Calculated properties

r²SCAN run on Ba3AsClBr2 (P4/mmm) finished: unit cell volume (Z = 1) = 282.9 Å³, volume per atom = 40.42 Å³